Calculated properties

crystal, space group, theory, result
hexagonal MoCoSi, P-62m, DFT (PBE), cell volume V (Z = 3) 114.2 Å³
B20 PtAl, -, DFT (PBEsol), volume of the unit cell (8 atoms) 115.4 Å³
MnNi4Be2Ga, P4/mmm, DFT (r2SCAN), unit-cell volume 84.48 Å³; number of atoms in the cell 8; volume per atom 10.56 Å³
ScGaN2, P3m1, DFT (PBEsol), volume of the unit cell 51.01 Å³; number of formula units Z 1
cubic ZrOs2Sn, Fm-3m, DFT (PBEsol), volume of the conventional unit cell 266.0 Å³; number of formula units Z 4; volume per atom 16.62 Å³
monoclinic AlMo4N5, Pm, DFT (r2SCAN), unit cell volume (Z = 8) 776.0 Å³; volume per atom 9.700 Å³
Ba4Ir6O19, I23, DFT (r2SCAN), unit cell volume (58 atoms) 839.8 Å³
Ta10MoW, C2/m, DFT (PBEsol), unit cell volume 413.4 Å³; number of formula units Z 2
triclinic Ga2O2(SeO3), P-1, r2SCAN+rVV10, conventional cell volume (Z = 4) 381.8 Å³
orthorhombic MgCd2S2Te, Imm2, DFT (PBEsol), conventional cell volume 323.4 Å³; number of formula units Z 2
trigonal In2PAs, P3m1, DFT (PBE), unit-cell volume 112.0 Å³; number of formula units Z 1
hexagonal Sc2SeTe2, P-6m2, PET-OMat-S (machine-learned potential), cell volume (Z = 1) 154.5 Å³
K2PtI4, P4/mmm, DFT (r2SCAN), unit cell volume (Z = 1) 298.3 Å³; volume per atom 42.61 Å³
orthorhombic Ba2CdAs2, Cmc21, r2SCAN+rVV10, volume of the conventional unit cell (Z = 4) 645.0 Å³
orthorhombic Ir8AgPtCu2, Imm2, r2SCAN+SOC, unit cell volume 340.7 Å³; number of formula units Z 2
cubic ScAg2Al, Fm-3m, PET-OMAD-S (machine-learned potential), cell volume (Z = 4) 275.6 Å³; volume per atom 17.23 Å³